DFT results

r²SCAN gives Mg2Pt3O8 in C2/m, No. 12 a 1D u_rms(Mg) at 0 K of 0.051 Å, a 1D u_rms(Pt) at 0 K of 0.025 Å and a 1D u_rms(O) at 0 K of 0.051 Å.